r2SCAN meta-GGA predicts that Y6Ni13Al4 [Im-3m] has a reflectance (450 nm) of 50 %, a reflectance (550 nm) of 59 %, a reflectance (633 nm) of 63 % and a reflectance (650 nm) of 63 %.
r2SCAN meta-GGA gives IrRu3 [Pmm2] a reflectance (450 nm) of 73 %, a reflectance (550 nm) of 70 %, a reflectance (633 nm) of 67 % and a reflectance (650 nm) of 66 %.
r2SCAN meta-GGA predicts that Ag3Ti3S8 [R-3m] has a reflectance (450 nm) of 28 %, a reflectance (550 nm) of 38 %, a reflectance (633 nm) of 35 % and a reflectance (650 nm) of 35 %.
r2SCAN meta-GGA predicts that NiPd4Cu [P4/mmm] has a reflectance (450 nm) of 61 %, a reflectance (550 nm) of 68 %, a reflectance (633 nm) of 71 % and a reflectance (650 nm) of 72 %.